Simulation summary

compound & space group & system & method & transition level above valence band (+3/+2) [eV] & transition level below conduction band (+3/+2) [eV] & transition level above valence band (+2/0) [eV] & transition level below conduction band (+2/0) [eV] \\
\hline
Sr$_3$Ta$_6$Si$_4$O$_{26}$ & P-62m & V$_\text{Si}$ center & r²SCAN with HSE06 band edges & 1.57 & 3.14 & 1.79 & 2.91 \\